Simulation summary

According to HSE06 hybrid DFT, Bi2NiZrO6 (P21/c) has a calculated minimum direct energy gap of 3.86 eV and a calculated electronic band gap E$_g$ with SOC included of 3.28 eV. At the G0W0+BSE level, Li$_3$TaO$_4$ (I$\bar{4}$3m, cubic) shows an E$_B$ of the lowest-lying direct exciton of 1.297 eV, a lowest optically allowed excitonic transition energy of 6.271 eV and a n at 589 nm including e–h interaction of 1.889. At the r2SCAN+U level, CaFeP2O7 (P-1) (at 300 K) shows a median phonon mean free path for heat conduction of 2.1 nm, a median speed of heat-carrying phonons of 2.3 km s⁻¹ and a median phonon scattering time for heat-carrying modes of 0.95 ps. At the DFT (PBEsol) level, CrRh$_6$Ag (P4/mmm, tetragonal) shows a volumetric mass density of 11.88 g cm⁻³, an average nearest-neighbor distance of 2.622 Å, an a of 3.781 Å, a lattice parameter c of 7.600 Å and a mean bond length between the Ag site and its 12 nearest neighbours of 2.730 Å. At the r2SCAN meta-GGA level, AgPd$_3$F$_9$ (C2/c, monoclinic) shows a spontaneous magnetization of 0.021 T and a spin polarisation P(E$_F$) of 47 %. At the r2SCAN+rVV10 level, CuInGa$_4$Te$_8$ (P$\bar{4}$2m, tetragonal) (600 K) shows a lattice thermal conductivity along the a axis of 2.3 W m⁻¹ K⁻¹, a κ$_L$ along b of 2.3 W m⁻¹ K⁻¹ and a κ$_{lat}$ (c axis) of 1.6 W m⁻¹ K⁻¹. At the r2SCAN meta-GGA level, Ag$_3$InGa$_3$ (P6$_3$/mmc, hexagonal) shows a 4s orbital population per Ga atom (occupied states) of 1.3, an occupied Ga 4s band center relative to the Fermi level of -5.57 eV, a 4p orbital population per Ga atom (occupied states) of 2.0 and an occupied Ga 4p band center relative to the Fermi level of -3.65 eV. According to r2SCAN+SOC, p-type carriers in BiCuO$_2$ (C2/m, monoclinic) (remark: The undoped crystal's own electrons and holes change the coefficient by 10 μV/K or more up to 10¹⁹ per cm³ at 900 K, and the second set's often at heavier doping and lower temperature too. Those values, of which some even have their sign reversed, hang on the gap, and on giving electrons and holes the same relaxation time. r2SCAN usually makes a gap too narrow. HSE06 gives these bands a gap of 1.86 eV) has a peak thermoelectric power factor per relaxation time at 300 K of 17 ×10¹⁰ W/(m K² s), a peak thermoelectric power factor per relaxation time at 600 K of 25 ×10¹⁰ W/(m K² s) and a peak thermoelectric power factor per relaxation time at 900 K of 30 ×10¹⁰ W/(m K² s). At the r2SCAN meta-GGA level, LiGeSe (R$\bar{3}$m, rhombohedral) shows a minimum Ge–Se interatomic distance of 2.37 Å and a minimum Li–Se interatomic distance of 2.48 Å. According to r2SCAN meta-GGA, amorphous Co$_{70}$Hf$_{18}$Al$_{12}$ (at.%) (remark: a learned potential made the glass; this method failed its lab check) has a κ$_{ph}$ at 300 K of 0.60 W m⁻¹ K⁻¹. At the r2SCAN meta-GGA level, ScSnTaO6 (P4_2nm) shows a powder SHG coefficient of 1.69 pm/V, a max. d$_{SHG}$ (all polarizations parallel) of 2.12 pm/V and a Miller coefficient of 0.038 pm/V. At the r2SCAN meta-GGA level, BaBe$_2$S$_3$ (Cmcm, orthorhombic) shows a magnetization M of 0.00 Bohr magnetons per atom. At the HSE06 hybrid DFT level, BeAl$_2$Te$_4$ (I$\bar{4}$, tetragonal) shows an a of 5.860 Å, a lattice parameter c of 11.77 Å, a volumetric mass density of 4.711 g cm⁻³, an average nearest-neighbor distance of 2.517 Å and a mean separation ⟨d⟩ between aluminum and its 4 closest neighbors of 2.632 Å. According to HISS, Mg$_2$VO$_4$ (C2/m, monoclinic) has a magnetization M of 0.14 Bohr magnetons per atom. At the r2SCAN+U+rVV10 level, CoTa$_2$F$_{12}$ (P$\bar{1}$, triclinic) shows an average self-force constant of Co of 205 N/m, an average self-force constant of Ta of 745 N/m and an average self-force constant of F of 169 N/m. According to DFT (PBEsol), BaMg$_2$Sb$_2$ (P$\bar{3}$m1, trigonal) has a lowest q = 0 optical phonon frequency ν$_{opt}$ (minus sign if imaginary) of 69.82 cm⁻¹, a lattice thermal conductivity (κ$_{xx}$ + κ$_{yy}$ + κ$_{zz}$)/3 at 300 K of 6.614 W m⁻¹ K⁻¹, a lattice thermal conductivity perpendicular to the c axis at 300 K of 6.744 W m⁻¹ K⁻¹, a c-axis κ$_{lat}$ at 300 K of 6.355 W m⁻¹ K⁻¹ and an average lattice thermal conductivity of the isotopically pure crystal at 300 K of 6.744 W m⁻¹ K⁻¹. According to r2SCAN meta-GGA, HfRuTe (F$\bar{4}$3m, cubic) has an atomic volume of 20.5 A^3/atom. According to r2SCAN+rVV10, Rb$_3$As$_2$ (C2/c, monoclinic) has an unscreened plasma frequency of 0.79 eV, a root-mean-square Fermi velocity of 1.09 ×10⁵ m/s, a ρλ of 95.7 ×10⁻¹⁶ Ω m², a minimum unscreened plasma frequency of 0.66 eV, a largest intraband plasma frequency of 0.99 eV and a resistivity–mean free path product along the best axis of 67.6 ×10⁻¹⁶ Ω m². According to r2SCAN meta-GGA, Sm$_3$WO$_6$(BO$_3$) (P6$_3$, hexagonal) has a one-dimensional r.m.s. amplitude of vibration of samarium atoms at 298 K of 0.067 Å, a one-dimensional r.m.s. amplitude of vibration of tungsten atoms at 298 K of 0.058 Å, a one-dimensional r.m.s. amplitude of vibration of boron atoms at 298 K of 0.072 Å and a one-dimensional r.m.s. amplitude of vibration of oxygen atoms at 298 K of 0.085 Å. At the HSE06 hybrid DFT level, Tl$_2$HgNpBr$_6$ (R3, rhombohedral) shows a calculated electronic band gap of 2.20 eV. According to SevenNet-0 (machine-learned potential), Ti$_4$FeAu$_3$ (P4/mmm, tetragonal) (under biaxial strain of -1.5% in the (110) plane) has an atomic volume of 15.9 A^3/atom. At the r2SCAN+rVV10 level, RbNp2S4 (P2/m) shows a calculated electronic band gap of 0.00 eV. According to HSE06 hybrid DFT, ordered CaTe$_{0.2}$Se$_{0.8}$(001) surface (I4/m, tetragonal) (Ca$_5$TeSe$_4$ termination above Ca$_5$TeSe$_4$, from the bulk band edges) has a surface electron affinity (EA) of 2.34 eV. According to DFT (PBEsol), ZrVNbN$_3$ (P3m1, trigonal) has an E$_f$ of -1.37 eV atom⁻¹. At the r2SCAN meta-GGA level, ordered Ba$_{0.5}$Sr$_{0.5}$Si$_2$ (C222$_1$, orthorhombic) shows a B/G of 1.60, a longitudinal wave speed c$_L$ of 5.38 km s⁻¹, a shear sound velocity of 3.14 km s⁻¹, a mean sound velocity v$_m$ of 3.48 km s⁻¹, a Debye temperature (Θ$_D$) of 358 K and a lower limit of lattice thermal conductivity of 0.77 W m⁻¹ K⁻¹. According to r2SCAN meta-GGA, Sr$_4$PdAg$_2$ (C2/m, monoclinic) has a density of states at the Fermi level of 0.42 per eV per atom. At the r2SCAN+rVV10 with HSE06 band edges level, Fm-3m CsF(100) on Cmcm KCuO2(010) shows a hole barrier from CsF into KCuO$_2$ of -2.02 eV and an electron barrier from KCuO$_2$ into CsF of 2.39 eV. According to r2SCAN meta-GGA, Zn$_2$Ge (Fm$\bar{3}$m, cubic) has a bulk modulus of 74 GPa. At the r2SCAN+rVV10 level, NaGe3As3 (Pmc21) shows an energy above the convex hull of 0.0 meV atom⁻¹, a crystal binding energy relative to isolated atoms of 3.42 eV atom⁻¹ and a volumetric mass density of 4.57 g cm⁻³. At the r2SCAN meta-GGA level, a neutral vanadium monovacancy in V$_8$N (P4$_2$/mnm, tetragonal) (Wyckoff position 8i (0.11, 0.63, 0), V-rich limit) shows a formation energy before relaxation of 3.51 eV and a total moment difference (final − initial) of 0.0 Bohr magnetons. At the HSE06 hybrid DFT level, K$_2$ScPuO$_4$ (P2/m, monoclinic) shows a calculated minimum direct energy gap of 2.37 eV. At the HSE06+SOC level, holes in Ca3V2O8 (C2/m) shows a S (900 K, doping 1e+18 cm⁻³) of 846 uV/K, a S (900 K, doping 1e+19 cm⁻³) of 647 uV/K, a S (900 K, doping 1e+20 cm⁻³) of 450 uV/K and a S (900 K, doping 1e+21 cm⁻³) of 255 uV/K.